Computed values

PET-OMAD-S (machine-learned potential) gives D023 ZrAl₃ (space group I4/mmm, tetragonal) a unit cell volume of 272.7 Å³ and a number of atoms in the cell of 16.

PBEsol+D3(BJ) predicts that hexagonal Ca₃BPO₃ (space group P6₃/mmc, hexagonal) has a unit cell volume of 250.0 Å³ and a number of atoms in the cell of 16.

optB88-vdW predicts that CdO (space group P42/mnm) has a unit cell volume (Z = 4) of 139.8 Å³.

DFT (PBEsol) predicts that monoclinic Mn₃CoIr₂Si₆ (space group C2/m, monoclinic) has a unit cell volume of 273.4 Å³ and a number of formula units Z of 2.

r2SCAN meta-GGA predicts that SrAl3Ge2 (space group P4/nmm) has a unit cell volume of 512.9 Å³ and a number of atoms in the cell of 24.

optB88-vdW predicts that fergusonite LaNbO₄ (space group C2/c, monoclinic) has a unit cell volume (24 atoms) of 339.1 Å³.

r2SCAN+rVV10 gives L21 Ru₂HfSn a unit cell volume of 260.0 Å³ and a number of formula units Z of 4.

r2SCAN meta-GGA predicts that tetragonal YCuPH (space group P4/nmm, tetragonal) has a unit cell volume of 110.6 Å³ and a number of atoms in the cell of 8.

DFT (PBEsol) predicts that orthorhombic Zr₃Ge (space group Cmcm, orthorhombic) has a unit cell volume of 328.6 Å³, a number of formula units Z of 4 and a volume per atom of 20.54 Å³.

r2SCAN meta-GGA gives cubic CuAl₇ (space group Fm3̄m, cubic) a unit cell volume (Z = 4) of 488.6 Å³ and a volume per atom of 15.27 Å³.

r2SCAN+rVV10 gives monoclinic Tl₂BiPuS₄ (space group P2/m, monoclinic) a unit cell volume (Z = 1) of 215.0 Å³.

r2SCAN meta-GGA gives cubic TiSiO₄ (space group F4̄3m, cubic) (remark: doubtful: the cell's symmetry or starting geometry may have kept it from a lower structure) a unit cell volume of 492.6 Å³ and a number of formula units Z of 4.